[PBE0] M-type hexaferrite barium ferrite: total magnetic moment per atom = 0.62 Bohr magnetons per atom; vs experiment: saturation moment per atom = 0.625 μB (M-type hexaferrite, low temperature)
[r²SCAN+U] monoclinic LaCuO₃ [C2/m, no. 12] (remark: the magnetic order is undecided): total magnetic moment per atom = 0.10 Bohr magnetons per atom
[r²SCAN+U] Cs2TlMo3F12 [C2/m]: total magnetic moment per atom = 0.17 Bohr magnetons per atom
[GGA-PBEsol] ε-tricobalt nitride, spins alternating (0001) planes: total magnetic moment per atom = 0.00 Bohr magnetons per atom
[r²SCAN+rVV10] monoclinic CsUTe₂F [P2₁/m, no. 11]: total magnetic moment per atom = 0.40 Bohr magnetons per atom
[r²SCANh] monoclinic NaAg₇Ga₈O₁₆ [C2/m, no. 12]: total magnetic moment per atom = 0.00 Bohr magnetons per atom
[r²SCAN] hexagonal Y₂Ni₃Ga [P6₃/mmc, no. 194]: total magnetic moment per atom = 0.00 Bohr magnetons per atom
[r²SCAN+U] orthorhombic CsNaFeO₃ [Cmcm, no. 63]: total magnetic moment per atom = 0.00 Bohr magnetons per atom
[r²SCAN] trigonal Ti₄Ga₂CN [P3̄m1, no. 164]: total magnetic moment per atom = 0.00 Bohr magnetons per atom
[r²SCAN] Ba3Ti2MnO9 [P63/mmc]: total magnetic moment per atom = 0.20 Bohr magnetons per atom
[HLE17] monoclinic Cu₂NiSiO₄ [P2/m, no. 10], -0.8% uniaxial strain along [001]: total magnetic moment per atom = 0.25 Bohr magnetons per atom
[r²SCAN] hexagonal Ca₂Ta₃N₆ [P6₃/mcm, no. 193] (remark: the magnetic order is undecided): total magnetic moment per atom = 0.09 Bohr magnetons per atom